- cubic InAs (space group F-43m): GFN1-xTB (tight binding) unit-cell volume 225.2 Å³, number of formula units Z 4
- orthorhombic NiPdGe2 (space group Pmn21): r2SCAN cell volume (Z = 2) 118.4 Å³
- cubic ZnTe (space group F-43m): BLYP unit-cell volume 251.8 Å³, number of atoms in the cell 8
- trigonal K4MnSCl4 (space group P3m1): r²SCAN+rVV10 cell volume V (Z = 2) 555.8 Å³, volume per atom 27.79 Å³